[SevenNet-0 (machine-learned potential)] beta1-NiZn: unit-cell volume (Z = 1) = 24.13 Å³
[r²SCAN+D3(BJ)] Li₃AgCl₄ in Pm-3m, No. 221: unit-cell volume = 145.8 Å³, number of atoms in the cell = 8, volume per atom = 18.22 Å³
[TM] NaYRuH₆ in F-43m, No. 216: unit-cell volume (Z = 4) = 331.8 Å³
[SevenNet-l3i5+D3(BJ) (machine-learned potential)] La3BiS3 in C2/m: unit-cell volume (28 atoms) = 921.6 Å³
[MACE-MPA-0 (machine-learned potential)] Sr₂Cu₂CoO₂S₂ in I4/mmm, No. 139 (remark: doubtful: it relaxed to a cell whose proportions differ from the given one's by over 8%): unit-cell volume (18 atoms) = 288.6 Å³
[DFT-PBE] Ti3SiC4 in P-43m: unit-cell volume = 101.4 Å³, number of atoms in the cell = 8
[DFT (r2SCAN)] KAu3In4 in C2/m: unit-cell volume (16 atoms) = 386.2 Å³
[HSEsol] Pt4Fe4Ga in I4/mmm: unit-cell volume (18 atoms) = 248.3 Å³
[DFT (r2SCAN)] KSrCO₃F in P-6m2, No. 187: unit-cell volume = 112.2 Å³, number of atoms in the cell = 7
[DFT (r2SCAN)] HfTiMnC in I4mm, No. 107: unit-cell volume (Z = 2) = 112.8 Å³
[PBE0] hexagonal Ce₂O₃: unit-cell volume (5 atoms) = 78.90 Å³, volume per atom = 15.78 Å³
[hybrid DFT (HSE06)] rhombohedral TiF₃: unit-cell volume (hexagonal axes, Z = 6) = 367.4 Å³, volume per atom = 15.31 Å³
[DFT (r2SCAN)] Cu₂GeSe₂S in Cmc2₁, No. 36: unit-cell volume = 489.6 Å³, number of formula units Z = 4, volume per atom = 20.40 Å³
[MACE-MPA-0 (machine-learned potential)] Mg3Mn2HgTe6 in P3m1 (remark: not the ground state): unit-cell volume = 416.0 Å³, number of atoms in the cell = 12, volume per atom = 34.66 Å³
[DFT (r2SCAN)] ZrTiVN₄ in Cmc2₁, No. 36: unit-cell volume (28 atoms) = 282.0 Å³
[DFT-PBEsol] Cs₂AgSbCl₆ double perovskite in Fm-3m, No. 225: unit-cell volume = 1182 Å³, number of formula units Z = 4
[DFT (r2SCAN)] U₄PuN₅ in Cm, No. 8: unit-cell volume = 296.2 Å³, number of atoms in the cell = 20
[DFT (r2SCAN)] Mo₃Al₄B₂ in C2, No. 5: unit-cell volume = 729.5 Å³, number of formula units Z = 6
[DFT (r2SCAN)] Ge3Si11 in I-4m2: unit-cell volume = 578.0 Å³, number of atoms in the cell = 28
[optB88-vdW] B3 BeSe: unit-cell volume = 138.8 Å³, number of formula units Z = 4
[DFT (r2SCAN)] Ni₄SnSb₁₂ in Im-3, No. 204: unit-cell volume (34 atoms) = 791.5 Å³
[hybrid DFT (HSE06)] Hg₄AgAl₃ in P4/mmm, No. 123: unit-cell volume = 162.3 Å³, number of formula units Z = 1
[DFT (r2SCAN)] TiNb2Mo in F-43m: unit-cell volume (Z = 4) = 270.6 Å³
[DFT-PBEsol] NaTaO3 in R-3: unit-cell volume (hexagonal axes, Z = 6) = 386.1 Å³